Calculated properties

Formula  Space group  Functional  Result
B20 CoSi  P213  PET-OMat-S+D3(BJ) (machine-learned potential)  cell volume (8 atoms) 83.96 Å³
rock-salt YSb  Fm-3m  r2SCAN+rVV10  cell volume (Z = 4) 236.5 Å³
KYSe2  R-3m  HISS  cell volume (hexagonal axes, Z = 3) 347.9 Å³
CaPdN  P4/mmm, no. 123  PBEsol  cell volume (Z = 1) 47.69 Å³
K2SO4  Pnma  r2SCAN+D4  cell volume 423.4 Å³; number of formula units Z 4
ilmenite-type ZnSiO3  -  HSE06  cell volume (hexagonal axes, 30 atoms) 269.1 Å³
SrCaNI  R3m  r²SCAN  cell volume (hexagonal axes) 299.3 Å³; number of formula units Z 3
Ge5As2Te8  P-3m1, no. 164  r2SCAN+rVV10  cell volume 402.6 Å³; number of atoms in the cell 15